Computed values

Crystal & Symmetry & Method & Remark & Electron effective mass m* [m₀] \\
\hline
Cs3RbAu6S5 & No. 157 & r²SCAN+rVV10 & - & 0.77 \\
Pb4Te2SeS & No. 10 & r²SCAN+rVV10 & - & 0.18 \\
La2CdZnBi2O2 & No. 115 & PBEsol & doubtful: the gap is so narrow that the bands may be inverted & 1.63 \\
InF3 & No. 62 & r2SCAN & - & 0.40 \\
CaSO4 & No. 88 & AM05 & doubtful & 1.08 \\
MgZn5SSe5 & No. 6 & r2SCAN & - & 0.15 \\
LaNpN2Te & Cmcm & r2SCAN & - & 2.60 \\
GaVO4 & No. 13 & PBEsol & - & 1.50 \\
MgAu2F8 & P21/c & r2SCAN & - & 2.10 \\
FrGdTe4 & P4/nbm & r²SCAN+rVV10 & - & 0.75 \\
Li3Sc3ZrS8 & R-3m & r2SCAN & - & 0.75 \\
TlClO4 & No. 62 & r2SCAN & - & 0.73 \\